* MnTi2SbO8 (Cmmm): r2SCAN+U antiferromagnetic-to-paramagnetic transition temperature 9.1 K, molecular-field ordering temperature 40 K, Weiss constant θ -45 K, spin-wave bandwidth 5.2 meV, maximum magnon propagation speed 5.0 km s⁻¹
* zinc-blende HgSe (F-43m): DFT (PBEsol) ρ 7.999 g/cm^3, ⟨dNN⟩ 2.661 Å, cell length a 6.146 Å, mean Hg-site bond distance (CN = 4) 2.661 Å; vs experiment: density = 8.239 g/cm³ (tiemannite, X-ray), a = 6.08 Å (zincblende)
* KEuW2O8 (C2/c): DFT (r2SCAN) Vzz at the K nucleus 0.63 ×10²¹ V/m², EFG asymmetry parameter η at the K site 0.60, magnitude of the K quadrupole coupling constant 0.916 MHz, frequency of the uppermost K NQR line 0.484 MHz, Vzz at the W nucleus 31.4 ×10²¹ V/m², EFG asymmetry parameter η at the W site 0.76
* B5PAs2Sb2 (Imm2): DFT (r2SCAN) effective mass of electrons 0.38 mₑ
* Ag2CdSnTe4 (I-42m): hybrid DFT (HSE06) photon energy at which the absorption coefficient reaches 10 μm⁻¹ 1.468 eV, R at 589 nm 27.78 %, refractive index at 589 nm 2.870, k at 589 nm 0.958, refractive index at 193 nm 1.635, k at 193 nm 2.019
* silicon ditelluride (P21/c), calculated at 300 K: r2SCAN+rVV10 50% thermal conductivity accumulation frequency 28 cm⁻¹, 90% thermal conductivity accumulation frequency 108 cm⁻¹
* ThZr2Co9 (R-3m), (10-11) facet: DFT (r2SCAN) specific surface energy 2.03 J m-2
* ordered Mg0.2Cd0.8Te (I-4m2), substitutional iron on the magnesium site, optimal growth conditions for forming the defect: r2SCAN+rVV10 with HSE06 band edges E_form at the VBM (q = +1) 0.00 eV, E_form at the VBM (q = 0) 0.51 eV, E_form at the VBM (q = -1) 2.30 eV
* Hf4CoP (P4/mcc), constrained to the Nb4CoP lattice: DFT (r2SCAN) DOS within ~0.4 eV of EF 0.776 states/eV per atom
* KPb5GaO12 (C2/m), (101) facet: band alignment in G0W0 (on r2SCAN's bands) (remark: about 0.7 eV more on a face of like energy) IP (G0W0, most stable surface) 7.48 eV, depth of the G0W0 quasiparticle conduction band edge below the vacuum level 5.63 eV
* SrBe3O4 (P-62c): DFT (r2SCAN) E_form -2.99 eV atom⁻¹
* spinel magnesium orthogermanate, -2% (001) biaxial strain: hybrid DFT (HSE06) calculated Eg^dir 5.416 eV; vs experiment: Mg2GeO4 (spinel, Fd-3m): optical gap = 5.1 eV (film, spectroscopic ellipsometry)
* TiNbO4 (Pc): r2SCAN+U ρ 4.96 g/cm^3
* Nd2O2S (P-3m1): r2SCAN shifted to the HSE06 gap n(0) 2.18, clamped-ion dielectric permittivity ε(∞) 4.76, refractive index at 589 nm 2.24, birefringence Δn at long wavelengths 0.002, birefringence value (Δn) at λ = 589 nm 0.000, Abbe number 27
* CoNi (C2/m): DFT (r2SCAN) Co–Co nearest-neighbor distance 2.44 Å, Ni–Ni nearest-neighbor distance 2.44 Å
* Cu2BS3 (Cc): DFT (r2SCAN) (remark: without LO-TO splitting) top zone-centre optical mode 663 cm⁻¹
* TaNb2In (Cmmm): DFT (r2SCAN) Fermi-level density of states g(EF) in the presence of SOC 0.85 per eV per atom
* rubidium oxide, slab model of the (10-10) surface, around 14 Å in thickness: DFT (PBEsol) conduction band minimum below the vacuum level 1.48 eV
* MgWO4 (Cmcm): DFT (r2SCAN) (remark: doubtful) effective mass of electrons 4.80 mₑ
* Ca2Mo3O8 (P63mc): hybrid DFT (HSE06) calculated E_gap 2.78 eV
* cubic Fe(110) grown on cubic YN(100): r2SCAN+rVV10 (remark: this method failed a lab check: work of separation) interfacial work of separation 2.05 J m-2
* C4H9NaO7 (P-1): r2SCAN+rVV10 hydrostatic pressure coefficient of the energy gap -38.7 meV/GPa, calculated dE_g/d ln V 0.75 eV, calculated rate of change of the minimum vertical gap with the natural logarithm of volume 0.89 eV, bulk modulus 19.3 GPa
* Hf2ZrO6 (I4/m): r2SCAN0 mean atomic volume 15.8 Å³/atom
* Rb3HfS3 (C2/m): r2SCAN+rVV10 valence-band hole effective mass at an angle of 4° to the reciprocal axis a* 0.46 mₑ, hole effective mass at 4° from the c axis 1.6 mₑ